Computed values

* CdZn5O6 (space group P3m1): PBE volume of the conventional unit cell 157.3 Å³, number of atoms in the cell 12